Calculated properties

crystal & space group & functional & result \\
\hline
InScN2 & P3m1 & PET-OMat-S (machine-learned potential) & cell volume 61.14 Å³; number of formula units Z 1 \\
Al₅N₂PAs₂ & #160 & r2SCAN & cell volume (hexagonal axes) 508.9 Å³; number of formula units Z 3 \\
ScNb₃Mn₈ & #8 & r2SCAN & cell volume (24 atoms) 362.4 Å³ \\
Fe₇GaAl₄ & #164 & r2SCAN & cell volume 150.6 Å³; number of formula units Z 1; volume per atom 12.55 Å³ \\
Mg2LaPt9 & R-3m & PBEsol & cell volume (hexagonal axes, Z = 3) 632.5 Å³ \\
SiO₂ (silica) & #40 & r2SCAN & cell volume 363.0 Å³; number of atoms in the cell 24; volume per atom 15.12 Å³ \\
TaMn & Pm-3m & r2SCAN & cell volume 28.24 Å³; number of atoms in the cell 2 \\
AgPd2Se3 & P-3m1 & r2SCAN & cell volume (12 atoms) 246.2 Å³; volume per atom 20.52 Å³ \\
ordered LaTe₀.₈S₀.₂ & #139 & r2SCAN+rVV10 & cell volume (20 atoms) 642.0 Å³ \\
spinel zinc gallate & - & BLYP & cell volume (56 atoms) 621.0 Å³; volume per atom 11.09 Å³ \\
HfZr₂TiNbN₅ & #44 & MACE-MPA-0 (machine-learned potential) & cell volume 228.2 Å³; number of formula units Z 2 \\
SrCuPF & #129 & r2SCAN & cell volume (Z = 2) 136.9 Å³ \\
Rb2Ba(O2)2 & Ibam & r2SCAN & cell volume (28 atoms) 557.2 Å³; volume per atom 19.90 Å³ \\
Sr2Zn2O2SeTe & P3m1 & PET-OMat-S (machine-learned potential) & cell volume 181.7 Å³; number of atoms in the cell 8 \\
layered lithium cobalt oxide & - & r2SCAN+rVV10 & cell volume (hexagonal axes) 94.32 Å³; number of atoms in the cell 12 \\
(NO₂)B₂F₇ & #5 & r2SCAN+rVV10 & cell volume (24 atoms) 283.9 Å³ \\
ordered PbHf₀.₅Ti₀.₅O₃ & #160 & MACE-MPA-0 (machine-learned potential) & cell volume (hexagonal axes) 411.9 Å³; number of atoms in the cell 30 \\
NiFe & #187 & PBE & cell volume 22.60 Å³; number of formula units Z 1; volume per atom 11.30 Å³ \\
Ag₂Se (silver selenide) & #63 & r2SCAN & cell volume (12 atoms) 274.8 Å³ \\
wurtzite mercury telluride & - & Stillinger-Weber (force field) & cell volume (Z = 2) 134.8 Å³ \\
rhombohedral barium titanate & - & PBEsol & cell volume (hexagonal axes, Z = 3) 192.8 Å³; volume per atom 12.85 Å³ \\
Au2AgCu2In & P3m1 & SevenNet-0 (machine-learned potential) & cell volume (Z = 1) 101.8 Å³ \\
ω-iron & - & r2SCAN & cell volume 36.91 Å³; number of atoms in the cell 3 \\
Ta₂WCB₂ & #38 & r2SCAN & cell volume 142.6 Å³; number of formula units Z 2; volume per atom 11.88 Å³ \\